Within DFT (PBEsol), cubic Mn₇Ge (Fm3̄m, no. 225) (remark: doubtful; another spin order may be lower) is found to have a total spin moment per formula unit of 6.84 μB.

Within r2SCAN+rVV10, Ta4SeS (P4mm) is found to have a net moment of 0.00 μB/formula unit.

Within r2SCAN+rVV10, orthorhombic Ca₂Pd₂CoNiP₄ (C222, no. 21) (remark: another spin order may be lower) is found to have a magnetic moment per formula unit of 1.52 μB.

tetragonal Cs₂NiO₂ (I4/mmm, no. 139) was studied in PBEsol+U (remark: other calculations of this phase find no net moment), where its total magnetic moment equals 2.0 μB/formula unit.

Within r2SCAN meta-GGA, orthorhombic FeReO₃F₂ (Cmcm, no. 63) (remark: another spin order may be lower) is found to have a total spin moment per formula unit of 3.91 μB.

hexagonal La₅Ge₃S (P6₃/mcm, no. 193) was studied in r2SCAN meta-GGA, where its total magnetic moment per formula unit equals 0.94 μB.

alpha-manganese molybdate was studied in optB86b-vdW (remark: in its own antiferromagnetic order), where its magnetic moment equals 0.00 μB per formula unit.

orthorhombic TlAc₃O₆ (Cmc2₁, no. 36) was studied in r2SCAN meta-GGA, where its magnetic moment per formula unit equals 0.00 μB.

trigonal Cs₂LiFeF₆ (P3̄m1, no. 164) was studied in AM05 (remark: other calculations of this phase find no net moment), where its net magnetic moment equals 5.0 μB/formula unit.

tetragonal PtNi₈ (I4/mmm, no. 139) was studied in HSE06 hybrid DFT, where its total magnetic moment equals 7.16 μB per formula unit.

triclinic Na₃Ag₂HP₄O₁₄ (P1̄, no. 2) was studied in r2SCAN meta-GGA, where its total magnetic moment equals 0.00 μB per formula unit.

Within DFT (PBEsol), EuTiO2S (P4/mmm) (remark: another spin order may be lower) is found to have a magnetic moment of 6.83 μB per formula unit.

Within r2SCAN meta-GGA, tetragonal LaMg₄Rh₂ (P4₂/mnm, no. 136) is found to have a total magnetic moment of 0.00 μB per formula unit.

rhombohedral Fe₆Si (R3̄m, no. 166) was studied in DFT-LDA, where its magnetic moment equals 11.56 μB per formula unit.

Within HSE06 hybrid DFT, type-a potassium copper fluoride is found to have a total spin moment per formula unit of 0.00 μB.

Within HSE06 hybrid DFT, tetragonal UAsSe (P4/nmm, no. 129) is found to have a total magnetic moment per formula unit of 2.75 μB.

MnPO4 (Pnma) was studied in r2SCAN+U, where its total magnetic moment equals 0.00 μB per formula unit.

orthorhombic MgYCo₂Cu₂ (Imm2, no. 44) was studied in DFT-LDA (remark: another spin order may be lower), where its magnetic moment per formula unit equals 1.49 μB.

Within r2SCAN meta-GGA, tetragonal ZnGa₄N₅ (I4̄, no. 82) is found to have a total spin moment of 0.00 μB/formula unit.

cubic Li₂AgAu (Fm3̄m, no. 225) was studied in r2SCAN meta-GGA, where its total spin moment per formula unit equals 0.00 μB.

Within PBEsol+SOC, tetragonal UPt₂In (I4/mmm, no. 139) is found to have a net moment per formula unit of 0.00 μB.

tetragonal Rb₃RuO₄ (I4̄2m, no. 121) was studied in r2SCAN meta-GGA, where its magnetic moment equals 0.00 μB per formula unit.

tetragonal U₃Si₂C₂ (I4/mmm, no. 139) was studied in DFT (PBEsol), where its magnetic moment per formula unit equals 3.93 μB.

Heusler MnPd₂In was studied in r2SCAN meta-GGA, where its magnetic moment equals 4.43 μB per formula unit.

trigonal K₂Ca₂Ge₂O₇ (P3̄1m, no. 162) was studied in r2SCAN meta-GGA, where its total spin moment equals 0.00 μB per formula unit.

La2YMn3P3O3 (Cmme) was studied in r2SCAN meta-GGA, where its magnetic moment per formula unit equals 0.00 μB.

GeH3Cl (Cmc21) was studied in rev-vdW-DF2, where its total spin moment equals 0.00 μB per formula unit.

Within r2SCAN meta-GGA, triclinic calcium magnesium metasilicate (P1̄, no. 2) is found to have a magnetic moment of 0.00 μB per formula unit.

CoAu5 (Cmmm) was studied in r2SCAN meta-GGA (remark: not the ground state), where its total magnetic moment equals 1.99 μB/formula unit.

Within r2SCAN meta-GGA, tetragonal LaOsGe₃ (I4mm, no. 107) is found to have a total spin moment of 0.00 μB per formula unit.

Within r2SCAN+U, rhombohedral MnFe₂TcO₆ (R3, no. 146) is found to have a magnetic moment of 18.0 μB/formula unit.

Within r2SCAN meta-GGA, Cs3KHf2O6 (P-1) is found to have a magnetic moment of 0.00 μB per formula unit.